Simulation summary

At the r2SCAN meta-GGA level, Mg2GaSbN4 [Pmn21] shows a refractive index for light polarized along the a axis of 2.320, a refractive index for polarisation parallel to the b-axis of 2.185 and a refractive index for polarisation parallel to the c-axis of 2.295.